MgGa in Cmcm / r2SCAN / colour CIELAB (L*): 82 / colour CIELAB (a*): -3 / colour CIELAB (b*): -6 / colour CIELAB (C*): 7
UVO5 in Pbcm, at 600 K / r²SCAN+U / median speed (heat carriers along the best direction): 3.7 km/s / median lifetime (heat carriers along the best direction): 2.6 ps
SrSn$_4$Te$_5$(105) surface in Immm, SrSn$_4$Te$_5$-terminated, with SrSn$_4$Te$_5$ beneath, from the bulk band edges / HSE06 / surface ionization energy: 4.05 eV
Ca$_4$SnSe$_5$ in C2/m / r²SCAN+rVV10 / mean Bader charge (Ca): 1.50 e / mean Bader charge (Sn): 0.97 e / mean Bader charge (Se): -1.39 e